1. LaTi₄N₆ (Cmcm): HSE06 theoretical energy gap 0.0 eV
2. TaNbSe₄ (P6̄m2): HSE06 theoretical energy gap 0.4 eV
3. NaScCrCl₆ (C2/c): HSE06 theoretical energy gap 3.2 eV
4. MnHCl₄ (C2/c): r2SCAN+U+rVV10 theoretical energy gap 0.7 eV
5. CaY₂HfSe₆ (P2₁/c): r2SCAN theoretical energy gap 1.7 eV
6. MoIr₈ (I4/mmm): HISS theoretical energy gap 0.0 eV
7. Sr₃MnSi₂O₈ (P3̄m1): r2SCAN+U theoretical energy gap 4.1 eV
8. RbTe (Pbam): r2SCAN theoretical energy gap 1.1 eV